Calculated properties

Formula, Symmetry, Theory, Largest principal value of the long-wavelength refractive index n∞, Wemple–DiDomenico oscillator energy [eV]
Ba5Ti2N6, "P-1, #2", "r2SCAN with the gap of HSE06, with independent particles", 2.55, 5.4